DFT results

* HfNbReRu (space group F4̄3m, cubic): r²SCAN conventional cell volume 264.5 Å³, number of formula units Z 4, volume per atom 16.53 Å³
* TaW₃ (space group Cmcm, orthorhombic): HISS unit cell volume (16 atoms) 258.3 Å³, volume per atom 16.14 Å³
* Cu₂SbAsS₄ (space group P2₁/m, monoclinic): r²SCAN unit-cell volume 323.8 Å³, number of atoms in the cell 16
* Ba₂Pt (space group R3̄m, rhombohedral): SevenNet-0 (machine-learned potential) cell volume V (hexagonal axes, Z = 3) 446.9 Å³, volume per atom 49.66 Å³